DFT results

[CAM-B3LYP+SOC] TiGeN2O (#9): lowest optical-branch frequency at the BZ center (negative for an imaginary mode) = 139.2 cm⁻¹